Task: estimate the MACE-MPA-0 (machine-learned potential) result for Co2CrGaO6 (space group R3).
Answer: conventional cell volume (hexagonal axes) 290.3 Å³ and number of formula units Z 3